First-principles data

When NbTaMgRa₃O₉ [P3m1, No. 156] is calculated with r2SCAN meta-GGA, the mean Bader basin volume (Ra) is 23.8 Å³, the mean Bader basin volume (Mg) is 5.0 Å³, the mean Bader basin volume (Ta) is 9.1 Å³, the mean Bader basin volume (Nb) is 9.1 Å³ and the mean Bader basin volume (O) is 13.3 Å³.
We ran r²SCAN+U on Ba₂NpCmO₆ [C2/m, No. 12] and found that its mean Bader basin volume (Ba) is 24.2 Å³, its mean Bader basin volume (Np) is 14.9 Å³, its mean Bader basin volume (Cm) is 16.8 Å³ and its mean Bader basin volume (O) is 14.9 Å³.
When Sn₂ZnPdSr [P4/nmm, No. 129] is calculated with r2SCAN meta-GGA, the mean Bader basin volume (Sr) is 20.0 Å³, the mean Bader basin volume (Pd) is 24.7 Å³, the mean Bader basin volume (Zn) is 19.7 Å³ and the mean Bader basin volume (Sn) is 27.0 Å³.
We ran r²SCAN+rVV10 on CaSr₂P₂ [Cmc2₁, No. 36] and found that its mean Bader basin volume (Sr) is 21.8 Å³, its mean Bader basin volume (Ca) is 14.7 Å³ and its mean Bader basin volume (P) is 45.1 Å³.
We ran r2SCAN meta-GGA on RuFe₂V [F4̄3m, No. 216] and found that its mean Bader basin volume (V) is 9.6 Å³, its mean Bader basin volume (Fe) is 11.8 Å³ and its mean Bader basin volume (Ru) is 17.4 Å³.
When Ni₇Zr₃As₄ [C2/m, No. 12] is calculated with r2SCAN meta-GGA, the mean Bader basin volume (Zr) is 13.3 Å³, the mean Bader basin volume (Ni) is 12.2 Å³ and the mean Bader basin volume (As) is 17.3 Å³.
We ran r²SCAN+rVV10 on C₉H₁₄O₆ [P2₁, No. 4] and found that its mean Bader basin volume (C) is 6.6 Å³, its mean Bader basin volume (H) is 4.8 Å³ and its mean Bader basin volume (O) is 15.7 Å³.
We ran r2SCAN meta-GGA on BaAg2O2 [I41/amd] and found that its mean Bader basin volume (Ag) is 20.5 Å³, its mean Bader basin volume (Ba) is 23.9 Å³ and its mean Bader basin volume (O) is 13.9 Å³.
We ran r2SCAN meta-GGA on CrPd₃O₆ [Cmmm, No. 65] and found that its mean Bader basin volume (Pd) is 13.2 Å³, its mean Bader basin volume (Cr) is 8.5 Å³ and its mean Bader basin volume (O) is 10.4 Å³.
We ran r2SCAN meta-GGA on In₄PdIrSc₂ [Amm2, No. 38] and found that its mean Bader basin volume (Sc) is 12.8 Å³, its mean Bader basin volume (Ir) is 26.5 Å³, its mean Bader basin volume (Pd) is 23.1 Å³ and its mean Bader basin volume (In) is 22.2 Å³.